Mg2VP3N8 (R3, rhombohedral) by r²SCAN, quasi-harmonic to first order, at constant pressure, with the electrons' part, if any => heat capacity at constant pressure at room temperature (r2SCAN) 210 J/(mol K)
Lu2Cr7N9 (R-3, rhombohedral) by r²SCAN, quasi-harmonic to first order, at constant pressure, with the electrons' part, if any => heat capacity at constant pressure at room temperature (r2SCAN) 338 J/(mol K)
Nb5CuSn3 (P63/mcm) by r²SCAN, quasi-harmonic to first order, at constant pressure, with the electrons' part, if any => heat capacity at constant pressure at room temperature (r2SCAN) 218.7 J/(mol K)
chalcopyrite ZnSiAs2 by r²SCAN, quasi-harmonic to first order, at constant pressure, with the electrons' part, if any => heat capacity at constant pressure at room temperature (r2SCAN) 90.4 J/(mol K)
La4Bi3 (I-43d) by r²SCAN+rVV10, quasi-harmonic to first order, at constant pressure, with the electrons' part, if any => heat capacity at constant pressure at room temperature (r2SCAN) 179.2 J/(mol K)
ZnSc2S4 (Fd-3m, cubic) by r²SCAN, quasi-harmonic to first order, at constant pressure, with the electrons' part, if any => heat capacity at constant pressure at room temperature (r2SCAN) 158.9 J/(mol K)
GaSiP (Imm2, orthorhombic) by r²SCAN+rVV10, quasi-harmonic to first order, at constant pressure, with the electrons' part, if any => heat capacity at constant pressure at room temperature (r2SCAN) 63.3 J/(mol K)
Sc2Fe3Ir (R-3m, rhombohedral) by r²SCAN, quasi-harmonic to first order, at constant pressure, with the electrons' part, if any => heat capacity at constant pressure at room temperature (r2SCAN) 141.6 J/(mol K)
MgTaN2 (I4_1/amd, tetragonal) by r²SCAN, quasi-harmonic to first order, at constant pressure, with the electrons' part, if any => heat capacity at constant pressure at room temperature (r2SCAN) 75.6 J/(mol K)
CsVN2 (Fd-3m) by r²SCAN, quasi-harmonic to first order, at constant pressure, with the electrons' part, if any => heat capacity at constant pressure at room temperature (r2SCAN) 78.8 J/(mol K)
AlNbO3 (P-6m2, hexagonal) by r²SCAN, quasi-harmonic to first order, at constant pressure, with the electrons' part, if any => heat capacity at constant pressure at room temperature (r2SCAN) 85.0 J/(mol K)
C14 Laves phase DyMg2 by r²SCAN, quasi-harmonic to first order, at constant pressure, with the electrons' part, if any => heat capacity at constant pressure at room temperature (r2SCAN) 74.1 J/(mol K)
WRe4Al4 (I4/mmm, tetragonal) by r²SCAN, quasi-harmonic to first order, at constant pressure, with the electrons' part, if any => heat capacity at constant pressure at room temperature (r2SCAN) 203.4 J/(mol K)
ScSbO4 (Pnc2, orthorhombic) by r²SCAN, quasi-harmonic to first order, at constant pressure, with the electrons' part, if any => heat capacity at constant pressure at room temperature (r2SCAN) 109.8 J/(mol K)
NiTh4N4 (I4/mmm, tetragonal) by r²SCAN, quasi-harmonic to first order, at constant pressure, with the electrons' part, if any => heat capacity at constant pressure at room temperature (r2SCAN) 201.6 J/(mol K)
Li3P (Pm-3n, cubic) by r²SCAN+rVV10, quasi-harmonic to first order, at constant pressure, with the electrons' part, if any => heat capacity at constant pressure at room temperature (r2SCAN) 87.2 J/(mol K)